Calculated properties

Formula; Symmetry; Functional; Result
CuScW2O8; C2/c; r²SCAN; unit cell volume (Z = 4) 545.8 Å³
perovskite KTaO₃; -; BLYP; "unit cell volume (5 atoms) 66.76 Å³; volume per atom 13.35 Å³"
AlB2-type ScB₂; -; GGA-PBEsol; volume of the conventional unit cell (3 atoms) 29.49 Å³
orthorhombic Ba₂ZnBi₂; No. 72; HSE06; cell volume V (20 atoms) 759.0 Å³
rhombohedral In₅Ga₃As₅Sb₃; No. 160; GGA-PBEsol; "unit cell volume (hexagonal axes) 1368 Å³; number of atoms in the cell 48"
orthorhombic Mg₂Co₅P₃; No. 36; r²SCAN; "volume of the conventional unit cell 476.8 Å³; number of formula units Z 4"
rhombohedral Ir₃Au; No. 166; GGA-PBEsol; "unit cell volume (hexagonal axes) 176.9 Å³; number of formula units Z 3"
orthorhombic Zr₄GaAl₃; No. 47; r²SCAN; "volume of the conventional unit cell 152.6 Å³; number of formula units Z 1"
tetragonal LaIrSi; No. 129; r²SCAN; "volume of the unit cell (Z = 2) 132.3 Å³; volume per atom 22.05 Å³"
tetragonal LuScO₂S; No. 99; r²SCAN; "volume of the unit cell (5 atoms) 82.87 Å³; volume per atom 16.57 Å³"
monoclinic W₂AlInO₈; No. 8; r²SCAN; "cell volume V 262.1 Å³; number of formula units Z 2"
tetragonal BaCaCu₂Se₄; No. 123; MACE-MPA-0 (machine-learned potential); "volume of the unit cell 205.6 Å³; number of atoms in the cell 8"